First-principles data

We ran MS1 on monoclinic Al3GaS4Te2 (space group Cm, no. 8) and found that its unit cell volume is 526.2 Å³ and its number of atoms in the cell is 20.